| Formula | Symmetry | Method | Result |
|---|---|---|---|
| LaCe3In2Ge4 | #38 | MACE-MPA-0 (machine-learned potential) | volume of the unit cell (20 atoms) 501.3 Å³ |
| Dy2MgS4 | #36 | GGA-PBEsol | volume of the unit cell (28 atoms) 587.4 Å³ |
| Hf2Ru5N7 | #12 | GGA-PBE | volume of the unit cell (28 atoms) 289.5 Å³; volume per atom 10.34 Å³ |
| Li2NbBiO6 | #148 | r2SCANh | volume of the unit cell (hexagonal axes) 331.5 Å³; number of formula units Z 3 |
| Pb4Sn(CO3)5 | P1 | r²SCAN | volume of the unit cell 329.2 Å³; number of atoms in the cell 25 |
| Ru2RhCo | #10 | MACE-MPA-0 (machine-learned potential) | volume of the unit cell (Z = 1) 53.70 Å³; volume per atom 13.42 Å³ |
| Sr2Cu2TeO6Br2 | P21/c | r²SCAN | volume of the unit cell 461.8 Å³; number of atoms in the cell 26 |
| Ta3Nb4VN8 | Cm | r²SCAN | volume of the unit cell (Z = 2) 338.2 Å³ |